Calculated properties

When Sc4Pt3 [R-3m] is calculated with r²SCAN, the unit cell volume (hexagonal axes, 21 atoms) is 409.2 Å³.